Computed values

When the neutral calcium vacancy (V_Ca) in CaIrF6 (R-3) (calcium chemical potential at its upper limit) is calculated with r²SCAN, the defect formation energy is 9.66 eV. We ran mBEEF on a neutral oxygen interstitial (O_i) in Ca2Cu3AlGe4 (P-4m2) (pure-element reservoirs, 30-atom supercell) (remark: doubtful: it includes the strain energy of another functional's geometry) and found that its defect formation energy is -2.35 eV. When the neutral silicon vacancy (V_Si) in Sc2W3Si4 (Pnma) (4c site (0.3, 0.25, 0.14), under Si-rich conditions) is calculated with r²SCAN, the defect formation energy is 2.55 eV. When a neutral Mg vacancy in Mg3Ga2S6 (R3) (Mg-rich) is calculated with r²SCAN, the defect formation energy is 4.74 eV.